Simulation summary

We ran r²SCAN on a (120)-oriented GdAlO3 perovskite surface and found that its surface energy γ is 1.7 J m⁻². We ran r2SCAN+rVV10 on a-Ta2O5-SiO2-TiO2 (34.2 mol% Ta2O5 and 30.9 mol% TiO2, balance SiO2) (remark: a learned potential made the glass) and found that its cv (harmonic, 500 K) is 0.471 kJ/(kg K) and its cv (harmonic, 600 K) is 0.492 kJ/(kg K). When a H interstitial (H_{i}) in Zn2TeSe (space group R3m, #160) is calculated with r2SCAN+rVV10 with HSE06 band edges, the (+1/−1) CTL above the VBM is 0.83 eV and the (+1/−1) CTL below the CBM is 0.72 eV. When PdSnS3 (space group C2/m, #12) is calculated with HSE06 + spin-orbit coupling, the intrinsic Seebeck coefficient at 900 K with DOS scattering is -655 μV/K. We ran r²SCAN on the (131) surface of TiGe2 (space group Cmcm) (ending in TiGe over 2 Ge) and found that its surface relaxation Δz of the outer Ge atoms (relative to the slab center, outward positive) is 0.14 Å and its surface relaxation Δz of the outer Ti atoms (relative to the slab center, outward positive) is -0.25 Å. When BeZn5Se6 (space group P3m1, #156) is calculated with PBEsol, the formation energy per atom is -0.7 eV per atom. We ran r2SCAN+U on Mg4NiO5 (space group C2/m, #12) and found that its stiffness coefficient c44 is 137 GPa, its stiffness coefficient c55 is 129 GPa, its stiffness coefficient c66 is 118 GPa, its stiffness coefficient c15 is 4.2 GPa, its stiffness coefficient c25 is 10.9 GPa and its stiffness coefficient c35 is -14.9 GPa. We ran WC on SrMn2NAs (space group Cmcm, #63) (fixed CaMn2NAs cell) and found that its computed bandgap is 0.0 eV. We ran r2SCAN+rVV10 on NaNdSe2 (space group R-3m, #166) and found that its ρ is 5.02 g/cm3 and its energy relative to competing phases is -75 meV atom⁻¹. When Sr3Mg2Au4 (space group C2/m, #12) is calculated with r²SCAN, the resistivity × MFP, worst axis is 24.6 ×10⁻¹⁶ Ω m². When a H interstitial (H_{i}) in Al2SbAs (space group P3m1, #156) is calculated with r2SCAN+rVV10, against HSE06's band edges, the donor ionization energy is 0.75 eV, the acceptor ionisation energy (EA − EV) is 0.27 eV, the deepest defect level measured from the nearest band edge is 0.27 eV and the defect formation energy of interstitial hydrogen in the +1 charge state for EF at the top of the valence band is 1.65 eV. We ran r2SCAN+rVV10 on NaIBr (space group C2/m) and found that its formation energy relative to the convex hull is 71 meV atom⁻¹, its cohesive energy is 2.48 eV per atom, its ρ is 3.86 g/cm3 and its ΔEf with SOC is -1.125 eV per atom. We ran r2SCAN with HSE06 band edges on interstitial Al in sillimanite (Al2SiO5) (space group Pnma) (remark: further charges may be stable) and found that its 0–0 transition energy for hole capture starting from charge state +2 is 4.51 eV, its Franck–Condon relaxation energy on hole trapping by the +2 charge state is 2.02 eV, its mean phonon energy Eph for capture of a hole by the +2 charge state is 68 meV, its lower-bound estimate of the Huang–Rhys parameter S for hole trapping in charge state +2 is 29.9, its classical activation barrier to radiationless hole capture at a centre of charge +2 is 0.77 eV and its emission peak energy for radiative hole capture in charge state +2 is 2.49 eV. We ran r²SCAN on NiRhGe (space group Pnma, #62) and found that its reflectance at a wavelength of 450 nm is 48 %, its reflectance at a wavelength of 550 nm is 47 %, its reflectance at a wavelength of 633 nm is 53 % and its reflectance at a wavelength of 650 nm is 54 %. When LaPd2SbAs (space group P4/nmm, #129) is calculated with r²SCAN, the absolute value of the nuclear quadrupole coupling constant of antimony is 39.7 MHz, the highest Sb NQR frequency is 11.9 MHz, the principal component of the electric field gradient at the arsenic site is -9.36 ×10²¹ V/m², the (Vxx − Vyy)/Vzz at the As site is 0.00, the absolute value of the nuclear quadrupole coupling constant of arsenic is 70.4 MHz and the highest As NQR frequency is 35.2 MHz. We ran r2SCAN with HSE06 band edges on Sb at the Se position (Sb_{Se}) in ullmannite-type BiIrSe (at the defect's most favorable μ limit) and found that its formation energy (charge 0, Fermi level at VBM) is 1.23 eV and its formation energy (charge -1, Fermi level at VBM) is 1.30 eV. When orthorhombic TiSi (001)/rhombohedral Sb (01-15), fit 2 is calculated with r2SCAN+rVV10, the interface separation energy is 1.09 J m⁻², the minimum interfacial distance is 2.66 Å and the CPD is -0.191 eV. We ran r²SCAN on MgRh2Ga (space group Fm-3m, #225) and found that its volume is 14 A^3/atom. When Ba4Nb2WO12 (space group R3m, #160) is calculated with r²SCAN (remark: signs depend on the cell's orientation), the second-order NLO tensor element d33 is -3.18 pm/V, the second-order NLO tensor element d22 is 0.73 pm/V and the second-order NLO tensor element d31 is 0.27 pm/V. When amorphous Sb50Ge13Te20Se17 is calculated with r2SCAN with HSE06's shift (remark: a learned potential made the glass), the real part of the refractive index at 1550 nm is 5.355. We ran r2SCAN+rVV10 on TiO2-terminated BaTiO3 (001) (cubic perovskite structure) covered by Ru (0001) (remark: this method failed a lab check: a work of adhesion's change between two substrates) and found that its work of interfacial separation per unit area is 2.21 J m⁻², its work of adhesion Wad (at most 2γ_metal) is 2.21 J m⁻² and its wetting angle θ is 108 degrees. We ran r2SCAN+rVV10 on WTeSe (space group C2/m, #12) and found that its formation energy per atom is -0.3 eV per atom. We ran r2SCAN+rVV10 with HSE06 band edges on a Se vacancy defect (Vac_{Se}) in Cs2CdSn3Se8 (space group P2_12_12_1, #19) (Wyck. 4a, frac. coords. 0.03 0.87 0.46) (remark: further charges may be stable) and found that its (+2/+1) CTL above the VBM is 0.27 eV, its (+2/+1) CTL below the CBM is 1.74 eV, its (+1/0) CTL above the VBM is 0.30 eV and its (+1/0) CTL below the CBM is 1.71 eV. We ran r2SCAN+rVV10 on C3H18ClLaNO13P3 (space group Cc) and found that its stiffness coefficient c46 is 4.6 GPa. When La8MgCo4 (space group C2/m, #12) is calculated with r²SCAN, the resistivity × MFP, worst axis is 43.6 ×10⁻¹⁶ Ω m². When Sn3GeS4 (space group Pm, #6) is calculated with r2SCAN+rVV10 and r2SCAN, the frequency of the most intense Raman mode is 221 1/cm, the percent area of the most intense Raman band is 18, the Raman efficiency dS/dΩ of the most intense line is 11000 ×10⁻⁹ per cm per sr, the Raman efficiency summed over all modes is 62000 ×10⁻⁹ per cm per sr and the mean optical dielectric constant is 12.21. When Hf4CTe5 (space group C2/m, #12) is calculated with r²SCAN, the reflectance at a wavelength of 450 nm is 34 %, the reflectance at a wavelength of 550 nm is 37 %, the reflectance at a wavelength of 633 nm is 35 % and the reflectance at a wavelength of 650 nm is 35 %. We ran PET-MAD-S 1.6+D3(BJ) (machine-learned potential) on MgZnSe2 (space group P-6m2, #187) (uniaxial [0001] strain of +1%) and found that its volume is 23 A^3/atom. We ran r2SCAN with independent particles and HSE06's gap, at 589 nm on rutile TiO2 (space group P42/mnm) and found that its Δn at 589 nm (for hν < direct Eg) is 0.211 and its refractive index at 589 nm (for photon energies below the direct gap) is 2.56. When V3PtC (space group Pm-3m, #221) is calculated with r²SCAN, the largest magnetic moment from the spin density integrated over an atomic sphere is 0.74 Bohr magnetons. We ran r2SCAN with HSE06 band edges on SrSeO3 (space group P2_1/m, #11) and found that its p-type pinning level above the valence band edge is 0.81 eV. When N at the Se position (N_{Se}) in Ag2GaAlSe4 (space group I-4, #82) is calculated with HSE06, the (0/−1) CTL above the VBM is 0.18 eV and the (0/−1) CTL below the CBM is 1.71 eV.